DFT results

Crystal, Symmetry, Method, Remark, Result
α-BaAl2Ge2, -, GGA-PBE, -, unit-cell volume (Z = 4) 490.0 Å³
perovskite strontium tin oxide, "Pnma, no. 62", HSE, -, unit-cell volume 263.7 Å³; number of atoms in the cell 20
Ti4N3, "Cmmm, no. 65", r²SCAN, -, unit-cell volume (14 atoms) 150.1 Å³
CoNi4, "I4/m, no. 87", EAM (force field), -, unit-cell volume (10 atoms) 109.5 Å³
sodium hydroselenide, "R3m, no. 160", r2SCAN+rVV10, -, "unit-cell volume (hexagonal axes, 9 atoms) 169.6 Å³"
MnIr2Zn, "P4/mmm, no. 123", MACE-MPA-0 (machine-learned potential), not the ground state, unit-cell volume 55.60 Å³; number of formula units Z 1
Ga5N4As, "R3m, no. 160", r2SCAN+SOC, -, "unit-cell volume (hexagonal axes, 30 atoms) 398.1 Å³"
BaNi3, R-3m, SevenNet-0 (machine-learned potential), -, "unit-cell volume (hexagonal axes, Z = 3) 239.4 Å³"
rock-salt lead sulphide, -, GGA-PBEsol, -, unit-cell volume (Z = 4) 205.4 Å³
Rh2CuGa, "Fm-3m, no. 225", r2SCAN-L, -, unit-cell volume 213.6 Å³; number of atoms in the cell 16
PtPd3, "Cmmm, no. 65", r²SCAN, -, unit-cell volume 119.8 Å³; number of atoms in the cell 8
InGaO2, "R32, no. 155", r²SCAN, -, unit-cell volume (hexagonal axes) 355.7 Å³; number of formula units Z 6; volume per atom 14.82 Å³
ordered Cd0.6Zn0.4Se0.2Te0.8, "Cm, no. 8", MACE-MPA-0 (machine-learned potential), -, unit-cell volume (20 atoms) 651.5 Å³; volume per atom 32.57 Å³
Sc2HfSe4, "C2/m, no. 12", r2SCAN+rVV10, -, unit-cell volume (14 atoms) 317.1 Å³; volume per atom 22.65 Å³
CdI2-type silicon(IV) sulfide, "P-3m1, no. 164", HSE06+D3, -, unit-cell volume 54.74 Å³; number of atoms in the cell 3; volume per atom 18.25 Å³
SrW5Ge3, Pmma, r²SCAN, -, unit-cell volume 1354 Å³; number of atoms in the cell 72; volume per atom 18.80 Å³